Calculations on TiV2O7 [Pa-3] with r2SCAN+U yield a cell volume V of 630.8 Å³ and a number of atoms in the cell of 40.
Calculations on Ta2Fe3Rh [No. 194] with DFT (r2SCAN) yield a cell volume V (12 atoms) of 168.0 Å³.
Calculations on LuAl2N3 [No. 44] with DFT (r2SCAN) yield a cell volume V of 146.7 Å³ and a number of formula units Z of 2.
Calculations on Heusler YCu2In [No. 225] with LDA+SOC yield a cell volume V (Z = 4) of 270.2 Å³.
With RPBE, we obtain for GeZr2O6 [No. 5] a cell volume V (18 atoms) of 382.9 Å³.
Calculations on LiCo2SbSe4 [No. 121] with DFT (r2SCAN) yield a cell volume V (16 atoms) of 355.6 Å³.
With PET-OMAD-S+D3(BJ) (machine-learned potential), we obtain for Si2Se3S [No. 8] a cell volume V (12 atoms) of 290.1 Å³.
Calculations on SrNbPSe2 [No. 123] with MS-PBEl yield a cell volume V (5 atoms) of 127.3 Å³.
With DFT (PBEsol), we obtain for Zr3Si3N8 [No. 6] a cell volume V of 189.0 Å³ and a number of atoms in the cell of 14.
Calculations on BaFe2HfO6 [No. 146] with MACE-MPA-0 (machine-learned potential) yield a cell volume V (hexagonal axes) of 385.8 Å³, a number of formula units Z of 3 and a volume per atom of 12.86 Å³.
Calculations on CdCl2-type nickel dichloride with r2SCAN+rVV10 yield a cell volume V (hexagonal axes, 9 atoms) of 177.1 Å³ and a volume per atom of 19.67 Å³.
Calculations on Sc3AlO6 [Cm] with MACE-MPA-0 (machine-learned potential) yield a cell volume V (20 atoms) of 247.8 Å³ and a volume per atom of 12.39 Å³.